First-principles data

Formula; Symmetry; System; Functional; Remark; Result
KMnF4·H2O(10-1) slab; C2/c; H-terminated, with HO beneath; r2SCAN+U; -; specific surface energy 0.18 J/m^2
BiFS2Sr; P4/nmm; vacant bismuth site (VBi), at the defect's most favorable μ limit; r2SCAN+rVV10 with HSE06 band edges; By its imaginary polar vibration the perfect crystal would distort at 0 K, and these numbers are for the undistorted form; formation energy (charge -3, Fermi level at VBM) 4.18 eV
Pt6SnTi; P4/mmm; -; hybrid DFT (HSE06); -; theoretical Eg 0.00 eV
V2Cu3Pd3; Fmmm; -; DFT (r2SCAN); -; volume per atom 13.7 Å³/atom